First-principles data

Q: What does r²SCAN give for Cs2PbF6 (#225)?
A: The unit cell volume (36 atoms) is 783.4 Å³.

Task: estimate the GGA-PBEsol result for VNb2 (#139).
Answer: conventional cell volume (6 atoms) 96.14 Å³

Q: What does DFT-LDA give for CuAl2-type Cr2B?
A: The unit cell volume (12 atoms) is 107.3 Å³.

Q: What does r²SCAN give for Dy2RhAl4Si2 (#139)?
A: The cell volume (Z = 2) is 333.5 Å³ and the volume per atom is 18.53 Å³.

Q: What does r2SCAN+rVV10 give for Mn2CuGa (#129)?
A: The unit cell volume is 107.6 Å³, the number of formula units Z is 2 and the volume per atom is 13.45 Å³.

Task: estimate the r²SCAN result for FrCuAs (#12).
Answer: unit-cell volume (Z = 4) 391.0 Å³ and volume per atom 32.58 Å³

Task: estimate the MACE-MPA-0 (machine-learned potential) result for SnGe3 (#160).
Answer: cell volume V (hexagonal axes) 314.2 Å³ and number of atoms in the cell 12

Q: What does r²SCAN give for W2Al (#194)?
A: The conventional cell volume (Z = 2) is 92.05 Å³ and the volume per atom is 15.34 Å³.

Q: What does PET-MAD-S 1.6 (machine-learned potential) give for Sr3Zr3Sn2C2 (#115)?
A: The unit-cell volume is 235.3 Å³ and the number of atoms in the cell is 10.

Q: What does r²SCAN give for Ca3PuS4 (#123)?
A: The unit cell volume (8 atoms) is 185.0 Å³ and the volume per atom is 23.12 Å³.

Task: estimate the r²SCAN result for AgCuHgSiS4 (I-4).
Answer: unit cell volume 331.2 Å³, number of formula units Z 2 and volume per atom 20.70 Å³

Q: What does TM give for ScNbO4 (#36)?
A: The unit-cell volume (24 atoms) is 302.7 Å³ and the volume per atom is 12.61 Å³.